Th3RhIr2P3 (P-3m1) by r²SCAN -> unit-cell volume 357.7 Å³, number of formula units Z 2
Al5CuTi2IrCo (Pm, monoclinic) by SevenNet-0 (machine-learned potential) -> volume of the unit cell (Z = 1) 142.6 Å³
Zn3Hg2S4Te (Imm2) by r²SCAN -> cell volume V 473.0 Å³, number of formula units Z 2
Cu3Au-type Pt3Ti by LAK -> volume of the conventional unit cell 62.35 Å³, number of atoms in the cell 4, volume per atom 15.59 Å³
Zn4S2SeTe (Pm, monoclinic) by r²SCAN -> unit cell volume 180.1 Å³, number of atoms in the cell 8, volume per atom 22.51 Å³
W2SSe2Te (Cm, monoclinic) by rev-vdW-DF2 -> unit cell volume 255.5 Å³, number of formula units Z 2
PuDy3K4S8 (R-3m, rhombohedral) by r²SCAN+rVV10 -> cell volume (hexagonal axes, Z = 3) 1235 Å³, volume per atom 25.72 Å³
ordered Hf0.25Ti0.75 (Cmcm, orthorhombic) by r²SCAN+SOC -> volume of the unit cell (16 atoms) 297.3 Å³
IrSn2 (Fm-3m) by GGA-PBE -> unit-cell volume (Z = 4) 265.0 Å³, volume per atom 22.08 Å³
KSmTe2 (R-3m) by r²SCAN+rVV10 -> conventional cell volume (hexagonal axes) 432.2 Å³, number of formula units Z 3
CaBiZnO2(AsO4) (Pnma) by r²SCAN -> cell volume 565.6 Å³, number of formula units Z 4, volume per atom 14.14 Å³
Zn3CdSeTeS2 (Amm2, orthorhombic) by HSE -> unit cell volume (16 atoms) 387.8 Å³
In3PAs2 (P63mc) by GGA-PBEsol -> cell volume 327.0 Å³, number of formula units Z 2, volume per atom 27.25 Å³
Na2CaBe2F8 (R-3m) by r²SCAN -> cell volume V (hexagonal axes) 422.5 Å³, number of atoms in the cell 39
Cu3SbS4 (I-43m, cubic) by GGA-PBEsol -> volume of the unit cell 266.2 Å³, number of atoms in the cell 16
Mn3O4 (I41/amd) by HSE -> unit cell volume (Z = 4) 314.4 Å³, volume per atom 11.23 Å³
Ca2Ge3O8 (C2/m, monoclinic) by r²SCAN+rVV10 -> unit-cell volume (26 atoms) 300.0 Å³, volume per atom 11.54 Å³
Na2K4PAs (P-6m2, hexagonal) by PET-MAD-S 1.6 (machine-learned potential) -> unit-cell volume (8 atoms) 251.3 Å³, volume per atom 31.41 Å³
silver(II) fluoride (AgF2) (Cmce, orthorhombic) by r²SCAN+rVV10 -> unit-cell volume (Z = 4) 162.8 Å³, volume per atom 13.57 Å³
Sn3Sc4Ge (Pmm2, orthorhombic) by GGA-PBEsol -> cell volume V 175.1 Å³, number of formula units Z 1
Al5Mn5Li2 (P4/mmm, tetragonal) by r²SCAN -> conventional cell volume (12 atoms) 172.6 Å³
Mn2ZnSiS5 (Cmm2, orthorhombic) by r²SCAN -> unit cell volume 1543 Å³, number of formula units Z 8
hexagonal copper(I) phosphide by r²SCAN+rVV10 -> volume of the conventional unit cell (Z = 6) 291.4 Å³
MoNH3F6 (Cm, monoclinic) by r²SCAN+rVV10 -> unit cell volume 233.4 Å³, number of atoms in the cell 22, volume per atom 10.61 Å³
zirconium germanate (ZrGeO4) (P-421m, tetragonal) by r²SCAN -> volume of the conventional unit cell 132.8 Å³, number of formula units Z 2, volume per atom 11.06 Å³
copper (Cu) by GGA-PBE -> volume of the unit cell 47.36 Å³, number of atoms in the cell 4
FeBaNS (Cmcm, orthorhombic) by r²SCAN+rVV10 -> cell volume (Z = 4) 310.2 Å³
InSn3Ni4 (Cm, monoclinic) by SevenNet-0 (machine-learned potential) -> unit cell volume (16 atoms) 279.6 Å³
Nb2TiSe6 (R-3, rhombohedral) by rev-vdW-DF2 -> cell volume V (hexagonal axes) 580.6 Å³, number of atoms in the cell 27, volume per atom 21.50 Å³
tantalum nitride (TaN) (P63/mmc, hexagonal) by PET-OMat-S (machine-learned potential) -> unit cell volume (8 atoms) 87.12 Å³, volume per atom 10.89 Å³
Co19Ir5 (R-3m) by r²SCAN -> conventional cell volume (hexagonal axes, Z = 6) 1698 Å³
Al2BiLaO6 (P-3m1, trigonal) by PET-OMAD-S (machine-learned potential) (remark: doubtful: it relaxed to a cell whose proportions differ from the given one's by over 8%) -> unit-cell volume (Z = 1) 130.3 Å³